Q: What does PBEsol+DMFT give for NiAs-type TiS ((10-10) plane strained biaxially by -2.4%)?
A: The Sommerfeld coefficient γ is 4.048 mJ/(mol K²).

Q: What does DFT-r2SCAN give for the hafnium zirconium carbide HfZr₅C₆ (#12)?
A: The energy above the hull (EAH) is 2 meV/atom, the cohesive energy is 7.72 eV per atom, the DOS at EF is 0.13 per eV per atom, the bare electronic specific heat coefficient γ is 3.6 mJ/(mol K²), the theoretical density is 7.54 g/cm^3 and the energy of formation including the spin-orbit interaction is -1.015 eV per atom.

Q: What does DFT-r2SCAN give for La₅Si₃P (#193)?
A: The energy above the hull (EAH) is 98 meV/atom, the cohesive energy is 5.02 eV per atom, the DOS at EF is 0.06 per eV per atom, the bare electronic specific heat coefficient γ is 1.26 mJ/(mol K²) and the theoretical density is 5.16 g/cm^3.

Q: What does r2SCAN+rVV10 give for CH₆N₂ (#14)?
A: The entropy of lattice vibrations at 50 K is 10.8 J/(mol K), the entropy of lattice vibrations at 100 K is 30.6 J/(mol K), the entropy of lattice vibrations at 200 K is 64.8 J/(mol K), the entropy of lattice vibrations at 298 K is 90.9 J/(mol K), the entropy of lattice vibrations at 600 K is 158.4 J/(mol K) and the entropy of lattice vibrations at 1000 K is 230.4 J/(mol K).

Task: estimate the DFT-r2SCAN result for the Ca-Pd-Au compound CaPd₂Au (#166).
Answer: energy above the hull (EAH) 0.0 meV/atom, cohesive energy 4.07 eV per atom, DOS at EF 0.39 per eV per atom, bare electronic specific heat coefficient γ 3.68 mJ/(mol K²), theoretical density 9.78 g/cm^3 and energy of formation including the spin-orbit interaction -0.646 eV per atom

Task: estimate the r2SCAN+U result for the cesium manganese fluoride Cs₃MnF₇ (#127).
Answer: entropy of lattice vibrations at 50 K 74 J/(mol K), entropy of lattice vibrations at 100 K 163 J/(mol K), entropy of lattice vibrations at 200 K 292 J/(mol K), entropy of lattice vibrations at 298 K 382 J/(mol K), entropy of lattice vibrations at 600 K 559 J/(mol K) and entropy of lattice vibrations at 1000 K 695 J/(mol K)

Task: estimate the PET-OMat, harmonic, on a structure that the potential relaxed and DFT didn't result for the copper scandium oxide CuSc₂O₄ (#130).
Answer: first phononic band gap edge ratio from a machine-learned interatomic potential (upper/lower, 1 when there is no gap) 1, zero-point energy from a machine-learned potential 62.3 meV/atom and MLIP vibrational entropy S_vib at 298 K 130.9 J/(mol K)

Q: What does PBEsol+DMFT give for ZrVS3Se (Pm)?
A: The Sommerfeld coefficient γ is 25.866 mJ/(mol K²).

Q: What does DFT-r2SCAN give for the Y-Ni-In compound YNi₄In₈ (#139)?
A: The energy above the hull (EAH) is 106 meV/atom, the cohesive energy is 3.44 eV per atom, the DOS at EF is 0.38 per eV per atom, the bare electronic specific heat coefficient γ is 11.6 mJ/(mol K²) and the theoretical density is 8.57 g/cm^3.

Q: What does DFT-r2SCAN give for the Ni-Zn-Al compound Ni₅Zn₂Al (#139)?
A: The energy above the hull (EAH) is 30 meV/atom, the cohesive energy is 4.03 eV per atom, the DOS at EF is 0.54 per eV per atom, the bare electronic specific heat coefficient γ is 10.08 mJ/(mol K²) and the theoretical density is 8.31 g/cm^3.

Q: What does PBEsol+DMFT give for the copper silver nickel oxide CuAg₂Ni₃O₆ (#12)?
A: The Sommerfeld coefficient γ is 91.37 mJ/(mol K²).

Task: estimate the DFT-r2SCAN result for Co₀.₆₈P₀.₁₉W₀.₁₃ amorphous alloy (remark: a learned potential made the glass).
Answer: vibrational contribution to the entropy at room temperature 3.45 k_B per atom and zero point energy EZP 39.9 meV/atom